DFT results

W5B2Si in I4/mcm, #140 by GGA-PBEsol => conventional cell volume 400.7 Å³, number of formula units Z 4, volume per atom 12.52 Å³
alpha-germanium by GFN1-xTB (tight binding) => conventional cell volume 195.1 Å³, number of atoms in the cell 8
CaGeVO4 in Pnma, #62 by r2SCAN+U => conventional cell volume 367.6 Å³, number of formula units Z 4
Ti2Ge in P-62m, #189 by rev-vdW-DF2 => conventional cell volume (Z = 3) 145.2 Å³